Simulation summary

Crystal & Symmetry & Theory & Result \\
\hline
Hg$_2$PbGeP$_4$ & I$\bar{4}$ & LDA & cell volume 374.4 Å³; number of formula units Z 2; volume per atom 23.40 Å³ \\
BaYCuS$_3$ & Cmcm & r2SCAN+D3(BJ) & cell volume (24 atoms) 544.6 Å³ \\
Ba$_2$SrTi$_3$O$_9$ & Pm & MACE-MPA-0+D3(BJ) (machine-learned potential) & cell volume (15 atoms) 190.9 Å³ \\
NdAl2Si2 & P-3m1, No. 164 & PBE & cell volume (Z = 1) 105.8 Å³ \\
Fe$_6$GaGe & P4/mmm & rSCAN & cell volume (8 atoms) 97.38 Å³ \\
LaLuF$_6$ & P2/m & optB88-vdW & cell volume (Z = 1) 124.8 Å³ \\
SnSb$_3$ & R$\bar{3}$m & r²SCAN & cell volume (hexagonal axes) 736.3 Å³; number of atoms in the cell 24 \\
Ra$_2$TeH$_2$ & I4/mmm & r2SCAN0 & cell volume 293.3 Å³; number of formula units Z 2 \\
Ba$_3$CaHf$_2$O$_8$ & P$\bar{3}$m1 & MACE-MPA-0 (machine-learned potential) & cell volume 259.9 Å³; number of formula units Z 1; volume per atom 18.56 Å³ \\
C$_{12}$H$_{32}$N$_2$S$_9$ & C2 & optB88-vdW & cell volume (Z = 2) 1225 Å³; volume per atom 11.13 Å³ \\
Mo$_2$GaC & P$\bar{6}$m2 & CHGNet 0.3.0 (machine-learned potential) & cell volume 53.38 Å³; number of atoms in the cell 4 \\
Y$_2$Ni$_2$Al$_3$Ga & Cm & MACE-MPA-0 (machine-learned potential) & cell volume 283.1 Å³; number of formula units Z 2 \\
(NH$_4$)$_6$Sb$_4$(SO$_4$)$_3$F$_{12}$ & P3 & revPBE+D3 & cell volume (183 atoms) 1931 Å³ \\
Rb$_4$CuAu$_3$O$_8$ & Cm & HSE06 & cell volume (32 atoms) 691.6 Å³ \\
NaSrAg$_2$Te$_4$ & I4mm & r2SCAN+rVV10 & cell volume 445.3 Å³; number of formula units Z 2; volume per atom 27.83 Å³ \\
CdHg6SeTeS5 & Cm, #8 & HSE06 & cell volume (28 atoms) 772.1 Å³ \\
SrEuPt$_2$Ge$_6$ & Amm2 & MS-PBEl & cell volume (Z = 2) 405.1 Å³ \\
Ga$_5$Sc$_3$N$_8$ & P3m1 & PET-OMat-S (machine-learned potential) & cell volume 205.9 Å³; number of atoms in the cell 16 \\
TaFePt$_6$ & P4/mmm & r²SCAN & cell volume 121.2 Å³; number of atoms in the cell 8 \\
NaCuTiS$_3$ & Pnma & r²SCAN & cell volume (24 atoms) 465.6 Å³ \\
GeSiCSn & Pmm2 & PBEsol & cell volume 72.35 Å³; number of formula units Z 1 \\
AlBN$_2$ & P3m1 & PBE & cell volume 33.59 Å³; number of atoms in the cell 4 \\
M'-lutetium tantalate & P2/c & PBEsol & cell volume 141.6 Å³; number of atoms in the cell 12; volume per atom 11.80 Å³ \\
gamma-sodium aluminate & - & PBE & cell volume (Z = 4) 206.7 Å³; volume per atom 12.92 Å³ \\